[HSE06] Li2HoSbS4 in P2/m (remark: 4f levels left out): calculated minimum direct band gap = 2.43 eV, calculated band gap including spin-orbit coupling = 1.97 eV, calculated minimum vertical band gap in the presence of SOC = 2.38 eV
[r2SCAN] Mg4Bi intermetallic in P-3m1: lowest zone-center optical phonon frequency (negative if imaginary) = 34.09 cm^-1
[r2SCAN+rVV10] C10H12BrNO4 in P-1: electron effective mass mn* (density of states) = 10 mₑ, effective DOS Nc (T = 300 K) = 8.2e+20 per cm³, energy separation to the next conduction band = 0.06 eV, hole mass = 15 mₑ, hole DOS mass mdh = 11 mₑ, effective density of states for holes at T = 300 K = 9.1e+20 per cm³
[r2SCAN+U] NiFe5(PO4)6 in P1: principal EFG component Vzz at the Ni site = -7.20 ×10²¹ V/m², asymmetry parameter η of the Ni EFG tensor = 0.33, modulus of the nickel nuclear quadrupole coupling e²Qq/h = 28.2 MHz, Ni NQR frequency ν_NQR (highest line) = 14.4 MHz
[PET-OMat-S (machine-learned potential)] Ru2AgCu5 intermetallic in P3m1: lowest zone-center optical phonon frequency (negative if imaginary) = 36.75 cm^-1
[PBE0] low quartz (SiO2), P substituting for Si (PSi): (+1/-1) charge transition level above the VBM = 6.42 eV
[r2SCAN] Ti3NbN4 in Pm-3m, Nb and Ti on each other's sites, charge: 0: swap energy ΔE_swap for two nearby atoms = -0.13 eV
[r2SCAN+rVV10 with HSE06 band edges] Tl2SiS3 in P-1, S on the Si site (SSi): unpaired-spin count for q = 0 = 0.00, unpaired-spin count for q = -1 = 1, unpaired-spin count for q = -2 = 0.00, unpaired-spin count for q = -4 = 0.00